DFT results

r2SCAN+U run on FeBa3SbO7 (I4mm, #107), Fe–Sb exchange defect, charge: 0 finished: formation energy of a close antisite pair = -0.88 eV
r²SCAN run on LiTaO3 (lithium tantalum oxide) (P-1, #2), Li–Ta exchange defect, charge: 0 finished: formation energy of a close antisite pair = 2.25 eV
r²SCAN run on Ta6S (tantalum sulfide) (P-1, #2), S–Ta exchange defect, charge: 0 finished: formation energy of a close antisite pair = 2.49 eV
r²SCAN run on InHf3N2 (indium hafnium nitride) (P63/mmc, #194), Hf–In exchange defect, charge: 0 finished: formation energy of a close antisite pair = 2.90 eV
r²SCAN run on SnSe2O6 (P21/c, #14), O–Se exchange defect, charge: 0 finished: formation energy of a close antisite pair = 6.87 eV
r2SCAN+rVV10 run on ZnCd2Se2S (Cmc21, #36), Cd–Zn exchange defect, charge: 0 finished: formation energy of a close antisite pair = 0.17 eV
r²SCAN run on intermetallic LaPdIn4 (Cmcm, #63), In–Pd exchange defect, charge: 0 finished: formation energy of a close antisite pair = 1.18 eV
r²SCAN run on Hf3Ge (P42/n), Ge and Hf on each other's sites, charge: 0 finished: formation energy of a close antisite pair = 3.27 eV
r²SCAN run on intermetallic La3Mn4Sn4 (Immm, #71), Mn–Sn exchange defect, charge: 0 finished: formation energy of a close antisite pair = 1.63 eV
r²SCAN run on Mg5CdO6 (magnesium cadmium oxide) (C2/m, #12), Cd–Mg exchange defect, charge: 0 finished: formation energy of a close antisite pair = 0.01 eV